Computed values

According to r2SCAN+rVV10, CoCu3La4 (space group Pm, monoclinic) has a volume of the unit cell (8 atoms) of 190.1 Å³.
At the MACE-MPA-0 (machine-learned potential) level, IrRh2In4 (space group R-3m) shows a unit cell volume (hexagonal axes) of 396.6 Å³, a number of atoms in the cell of 21 and a volume per atom of 18.88 Å³.
At the r2SCAN level, CuIrO2 (space group P6_3/mmc, hexagonal) shows a volume of the conventional unit cell of 97.76 Å³, a number of formula units Z of 2 and a volume per atom of 12.22 Å³.
At the AM05 level, AlB8Mg2Ta (space group P6/mmm, hexagonal) shows a volume of the unit cell (12 atoms) of 109.0 Å³.
According to PBEsol, I3InSn (space group C2/m, monoclinic) has a unit cell volume of 779.2 Å³, a number of formula units Z of 4 and a volume per atom of 38.96 Å³.
At the PET-OMat-S (machine-learned potential) level, cristobalite-like GeSe2 (space group I-42d, tetragonal) shows a unit cell volume (Z = 4) of 359.4 Å³ and a volume per atom of 29.95 Å³.
At the r2SCAN+D4 level, Au5S2Se (space group C2/m, monoclinic) shows a unit cell volume (32 atoms) of 762.2 Å³.
According to r2SCAN, BaCd2GeSi (space group I4mm, tetragonal) has a unit cell volume (Z = 2) of 244.4 Å³ and a volume per atom of 24.44 Å³.